AuLaBaS₃ in Cmcm | hybrid DFT (HSE06) | unit cell volume 624.3 Å³ | number of atoms in the cell 24
Rh₃K₂RbF₁₂ in R-3m | DFT (r2SCAN) | unit cell volume (hexagonal axes) 857.0 Å³ | number of formula units Z 3
δ-TiN | GFN1-xTB (tight binding) | unit cell volume (8 atoms) 73.40 Å³
ThCr2Si2-type Co₂SrP₂ | r2SCAN+rVV10 | unit cell volume (Z = 2) 162.6 Å³
BiBa₃O in Pm-3m | DFT-LDA | unit cell volume 151.8 Å³ | number of atoms in the cell 5
Si₂Te₃ in P-31m | r2SCAN+D4 | unit cell volume (10 atoms) 284.7 Å³ | volume per atom 28.47 Å³
Ag₃SbO₄ in P-43n | SevenNet-l3i5 (machine-learned potential) | unit cell volume 255.7 Å³ | number of atoms in the cell 16 | volume per atom 15.98 Å³
Cd2SeTe in R-3m | DFT (r2SCAN) | unit cell volume (hexagonal axes) 306.2 Å³ | number of formula units Z 3 | volume per atom 25.52 Å³
Mg2SeS in I-42d | DFT (r2SCAN) | unit cell volume 390.6 Å³ | number of atoms in the cell 16
Cu2C3S3 in P-1 | PET-MAD-S 1.6 (machine-learned potential) | unit cell volume 236.1 Å³ | number of atoms in the cell 16 | volume per atom 14.76 Å³
HfTe₃ in P2₁/m | r2SCAN+D4 | unit cell volume (8 atoms) 236.0 Å³ | volume per atom 29.50 Å³
TiGe₂N₄ in R3m | PET-MAD-S 1.6 (machine-learned potential) | unit cell volume (hexagonal axes, Z = 6) 431.0 Å³ | volume per atom 10.26 Å³